1. Y2O4 [#12]: HSE06 with spin-orbit coupling where it matters, at 300 K electron density-of-states effective mass (HSE06) 2.47 m0